First-principles data

formula & symmetry & case & method & remark & result \\
\hline
CoZrGe & P4/nmm & - & r2SCAN & - & wavelength (dip in reflectance) 500 nm; reflectance (dip in reflectance) 42 % \\
ZnCuY$_{2}$As$_{2}$O$_{2}$ & P$\bar{4}$m2 & - & r2SCAN & - & mean on site force constant (Y) 190 N/m; mean on site force constant (Cu) 59 N/m; mean on site force constant (Zn) 88 N/m; mean on site force constant (As) 113 N/m; mean on site force constant (O) 188 N/m \\
AuScGe & F$\bar{4}$3m & - & r2SCAN & - & energy of formation -0.8 eV per atom \\
BaIrV2O8 & P-3 & - & r2SCAN & - & electrons per atom (filled shells, Ba 5p) 5.9; band centre from the valence band top (filled shells, Ba 5p) -11.86 eV; electrons per atom (filled shells, Ir 5d) 6.5; band centre from the valence band top (filled shells, Ir 5d) -3.68 eV; electrons per atom (filled shells, V 3d) 3.0; band centre from the valence band top (filled shells, V 3d) -4.43 eV \\
GaIrRuHf & F$\bar{4}$3m & - & GW (G0W0 from HSE06) & - & calculated band gap 0.0 eV \\
alpha-Al$_{2}$O$_{3}$ & R$\bar{3}$c & complex formed by a substitutional gallium impurity at the aluminum site and an oxygen vacancy defect & HSE06 & some electrons of Ga_Al(-2) may be the host's own & binding energy (positive if they attract) (Ga_Al(-2) + v_O(0) → Ga_Al–v_O(-2)) 1.79 eV \\
SrCrF6 & R-3 & - & r2SCAN+U & - & quadrupole coupling size (Cr) 38.9 MHz; highest NQR line (Cr) 19.4 MHz; field gradient Vzz (F) 9.74 ×10²¹ V/m²; field gradient's asymmetry (F) 0.27 \\
Sc$_{2}$Ce$_{2}$Si$_{2}$O & I4/mmm & - & r2SCAN & - & net moment 0.5 μB per atom \\
NiZr$_{3}$S & Pnma & - & r2SCAN & - & energy of formation -0.9 eV per atom \\
IrMgLaO$_{6}$ & P312 & - & r2SCAN & - & elastic constant (C11) 193 GPa; elastic constant (C12) 107 GPa; elastic constant (C13) 91.2 GPa; elastic constant (C33) 152 GPa; elastic constant (C44) 51.3 GPa; elastic constant (C15) -17.7 GPa \\
GeI$_{3}$Br & Pmn2$_{1}$ & - & r2SCAN+rVV10 & - & quadrupole coupling size (Br) 418 MHz; highest NQR line (Br) 209 MHz \\
Ir$_{2}$LaB$_{2}$ & Fddd & - & r2SCAN & - & rms displacement along one axis at 298 K (La) 0.086 Å; rms displacement along one axis at 298 K (Ir) 0.062 Å; rms displacement along one axis at 298 K (B) 0.083 Å \\